Computed values

r2SCAN run on BaPd4In6 (space group I-42m) finished: imaginary dielectric function ε2 (interband only) at 3 eV = 10, imaginary dielectric function ε2 (interband only) at 5 eV = 5.1
r2SCAN run on MnNiCu₂ (space group P4/mmm, no. 123) finished: plasma frequency = 5.70 eV, √⟨v_F²⟩ = 7.70 ×10⁵ m/s, resistivity–mean free path product (ρλ) = 12.8 ×10⁻¹⁶ Ω m², lowest plasma frequency ωp = 5.65 eV, maximum plasma energy ħω_p = 5.78 eV, resistivity × MFP along the best axis = 12.3 ×10⁻¹⁶ Ω m²
r²SCAN with HSE06 band edges run on Ca2ZrO4 (space group Pbam), Pm on Ca's site (remark: further charges may be stable) finished: PL band width W(300 K) for hole capture by the 0 state = 0.64 eV
DD-r²SCANH run on BaSiP2O8 (space group C2/m) finished: calculated minimum direct band gap = 9.656 eV
PBEsol+DMFT run on TiCo6Al6 (space group Immm), +2% biaxial strain in the (001) plane finished: maximum PM-phase persistent d-shell moment = 0.490 Bohr magnetons, largest equal-time local magnetic moment of any d shell = 1.690 Bohr magnetons, effective mass enhancement = 1.647
PBEsol+DMFT run on CoPdP (space group P4/nmm, no. 129) finished: maximum PM-phase persistent d-shell moment = 0.035 Bohr magnetons, largest equal-time local magnetic moment of any d shell = 1.354 Bohr magnetons, effective mass enhancement = 1.182
HSE06 run on K₂PtSb₂ (space group Cmcm, no. 63), (100) slab, film thickness 13.8 Å finished: conduction band minimum below the vacuum level = 2.3 eV
r²SCAN+rVV10 run on Na₂LiFeN₂ (space group Ibam, no. 72) finished: enthalpy of formation = -0.3 eV/atom